rhombohedral Ba2ScBiO6 (space group R-3, #148), +2% biaxial strain in the (0001) plane, other dimensions held | SevenNet-0 (machine-learned potential) | E_strain: 9.879 meV atom⁻¹ | direction-averaged in-plane stress σip (positive for tension): 4.968 GPa
tetragonal Ga4NP2As (space group P-4m2, #115), Si replacing As (Si_As), 1 in 4 | r²SCAN+D4 (remark: doubtful) | net spin magnetic moment per cell: 0.333 μB | maximum spin magnetic moment on a single atom: 0.077 μB